HSE06 gives Al3CuTi2 (space group P63/mmc, #194) (+2.4% [11-20]/[0001] shear strain) (remark: doubtful) a total energy per atom referenced to zero strain of 2.214 meV per atom and a shear stress τ of 1.948 GPa.
HSE06 gives Mn_Si in a-Si3N4 (average over sites) (remark: this method missed its lab check in oxides; a learned potential made the glass) an ε_vert(-1→-2) − E_VBM of 3.37 eV, a vertical defect level below Ec, charge state -1 to -2 of 0.84 eV, an ε_vert(-2→-1) − E_VBM of 1.52 eV and a vertical defect level below Ec, charge state -2 to -1 of 2.69 eV.
r2SCAN predicts that RuTaO4 (space group I41md) has a spontaneous magnetization of 0.17 T and a degree of spin polarisation at the Fermi energy of -100 %.
r2SCAN predicts that CaLaNi6Pt2B2 (space group P6/mmm) has a N(EF) with SOC of 0.28 per eV per atom and a cohesive energy with SOC of 5.21 eV/atom.
r2SCAN predicts that Pd9Nb2Sc (space group P4/mmm, #123) has a computed band-gap energy of 0.00 eV.
r2SCAN+U predicts that BaCu2Ge3O9·H2O (space group Cmcm, #63) has a depth of the opposite-spin VBM below the overall VBM of 0.65 eV and a width of the fully spin-polarized energy window above the CBM of 0.59 eV.
r2SCAN gives Mg2NiAg (space group P4/mmm) a plasma energy of 6.45 eV, a square root of the mean-square Fermi velocity of 8.66 ×10⁵ m/s, a λ × ρ0 of 11.0 ×10⁻¹⁶ Ω m², an ωp,min of 6.35 eV, a Drude plasma energy (maximum over directions) of 6.64 eV and a ρλ along the most favorable axis of 11.0 ×10⁻¹⁶ Ω m².
r2SCAN predicts that PdRh2Ta (space group P4/mmm, #123) has a stiffness coefficient c11 of 390 GPa, a stiffness coefficient c12 of 197 GPa, a stiffness coefficient c13 of 208 GPa, a stiffness coefficient c33 of 393 GPa, a stiffness coefficient c44 of 162 GPa and a stiffness coefficient c66 of 153 GPa.